DFT results

With r2SCAN, we obtain for intermetallic YAg2In (P63/mmc) an occupation n_5p per In atom of 2.6 and a normalized first moment of the occupied In 5p projected density of states about E_F of -2.40 eV.